DFT results

r²SCAN+rVV10 and r²SCAN run on BaGeSe4Zn in #40 finished: electron Fröhlich coupling constant = 1.10, electron-polaron binding energy E_b = 25 meV, polaron mass for electrons = 0.50 m0, Frohlich coupling strength for holes = 1.77, polaronic binding energy of a hole = 40 meV
DFT (r2SCAN) run on Li2NbO3 in #71 finished: electric field gradient (EFG) V_zz at lithium nuclei = -0.10 ×10²¹ V/m², Li-site field-gradient asymmetry parameter = 0.01, abs(C_Q) for Li = 0.097 MHz, highest ν_NQR(Li) = 0.048 MHz, electric field gradient (EFG) V_zz at niobium nuclei = -2.87 ×10²¹ V/m², Nb-site field-gradient asymmetry parameter = 0.70
r²SCAN+U run on Zn3MnF8 in Cm finished: n-type DOS effective mass = 0.51 m0, conduction band effective density of states N_c at 300 K = 9.2e+18 per cm³, E(next same-spin CB) − E(lowest CB) = 2.41 eV, effective hole mass = 21 m0, m*_DOS,h = 13 m0, hole effective density of states (Nv) at 300 K = 1.2e+21 per cm³
HSE06+BSE run on SrNiF6 in R-3m, at 8 GPa finished: first bright exciton energy E_X = 3.019 eV